Computed values

We ran Meep, on r2SCAN on hexagonal barium strontium nickel oxide (BaSrNi₂O₆) in P6̄m2 (gap: own) and found that its mask's difference in best focus between two pitches is 6.5 nm and its contrast of the mask's dense lines is 99.6 %.